1. Mg4CdS5 (I-4m2), Cd on Mg's site, site 4e at 0 0 0.2, in the growth that favours it most: r2SCAN with HSE06 band edges defect formation energy at mid-gap -0.02 eV
2. AgIn5Se8 (P-42m), F on Se's site, site 4n at 0.28 0.28 0.88, in the growth that favours it most: r2SCAN+rVV10 with HSE06 band edges defect formation energy at mid-gap 0.71 eV
3. rhombohedral ZnInGaO4 (R3m, #160), sodium dopant on an indium site (Na_In), at the defect's most favorable μ limit: r2SCAN with HSE06 band edges (remark: further charges may be stable) defect formation energy at mid-gap 3.01 eV
4. triclinic Zr2ON2 (P1, #1), zirconium vacancy (V_Zr), Wyckoff position 1a at (0.79, 0.32, 0.04), chemical potentials most favourable to the defect: r2SCAN with HSE06 band edges (remark: further charges may be stable) defect formation energy at mid-gap 7.06 eV